Calculations on PdSi (Pmmn) with PET-OMAD-S (machine-learned potential) yield a volume of the conventional unit cell (4 atoms) of 55.91 Å³ and a volume per atom of 13.98 Å³.

With DFT (r2SCAN), we obtain for orthorhombic Fe2CuS3 a unit cell volume of 441.1 Å³ and a number of atoms in the cell of 24.

Calculations on In4NPAs2 (I-4) with DFT (r2SCAN) yield a volume of the conventional unit cell (Z = 2) of 383.3 Å³.

Calculations on HMnOBr (Cmc2_1) with DFT (r2SCAN) yield a volume of the unit cell of 236.5 Å³ and a number of atoms in the cell of 16.

With hybrid DFT (HSE06), we obtain for NiCa4 (Pm-3m) a conventional cell volume (5 atoms) of 177.0 Å³.

Calculations on Ir4SmB4 (P4_2/n) with DFT (PBE) yield a unit cell volume of 234.2 Å³ and a number of atoms in the cell of 18.

With rev-vdW-DF2, we obtain for CrV2S4Se2 (P3m1) a unit-cell volume of 162.7 Å³ and a number of atoms in the cell of 9.

Calculations on InHg2Ag2 (P-3m1) with DFT (r2SCAN) yield a volume of the conventional unit cell (5 atoms) of 106.1 Å³ and a volume per atom of 21.21 Å³.

With DFT (r2SCAN), we obtain for Zn3Cu2 (P-3m1) a cell volume (5 atoms) of 70.74 Å³.

With rVV10, we obtain for Cd2SbAsBr2 (Pm) a volume of the unit cell (6 atoms) of 182.1 Å³ and a volume per atom of 30.35 Å³.

With DFT (PBEsol), we obtain for wurtzite CdS (P63mc) a volume of the unit cell (4 atoms) of 99.28 Å³ and a volume per atom of 24.82 Å³.

Calculations on HfPd7 (Fm-3m) with DFT (PBEsol) yield a unit cell volume of 480.1 Å³ and a number of formula units Z of 4.

Calculations on CuTlO (I4/mmm) with DFT (r2SCAN) yield a unit cell volume of 451.9 Å³, a number of formula units Z of 8 and a volume per atom of 18.83 Å³.

Calculations on Ga2Be2ScLu (P3m1) with DFT (r2SCAN) yield a unit cell volume (6 atoms) of 96.84 Å³.

With r²SCAN+rVV10, we obtain for SrLi2SiTe4 (I-42m) a conventional cell volume (16 atoms) of 474.4 Å³.

With DFT (PBEsol), we obtain for ErTiSi (P4/nmm) a volume of the conventional unit cell of 119.4 Å³ and a number of atoms in the cell of 6.

Calculations on SnO2 (P3_221) with DFT (r2SCAN) yield a cell volume of 149.4 Å³, a number of atoms in the cell of 9 and a volume per atom of 16.60 Å³.

Calculations on iridarsenite (IrAs2) (P2_1/c) with DFT (r2SCAN) yield a volume of the conventional unit cell (Z = 4) of 211.7 Å³.

With SevenNet-l3i5 (machine-learned potential), we obtain for ZnHgCdSe3 (Imm2) a unit cell volume of 336.5 Å³ and a number of atoms in the cell of 12.

With DFT (r2SCAN), we obtain for ZnPtRh6 (C2/m) a cell volume of 221.8 Å³ and a number of atoms in the cell of 16.

With DFT (PBEsol), we obtain for Co7Mo6 (R-3m) a unit cell volume (hexagonal axes) of 479.0 Å³ and a number of formula units Z of 3.

With r²SCAN+U+rVV10, we obtain for ReVBr6 (P31m) a conventional cell volume of 225.4 Å³ and a number of formula units Z of 1.

Calculations on CuBaSi2P3 (P2_1/m) with MACE-MPA-0 (machine-learned potential) yield a unit-cell volume of 307.2 Å³, a number of atoms in the cell of 14 and a volume per atom of 21.95 Å³.

With MACE-MPA-0+D3(BJ) (machine-learned potential), we obtain for In2ZnSiP4 (I-42m) a unit cell volume (Z = 2) of 356.6 Å³.